ScRhTe (F-43m) by DFT-PBE → density 7.28 g/cm3, energy above the convex hull of competing phases -116 meV/atom, cohesive energy per atom 5.15 eV per atom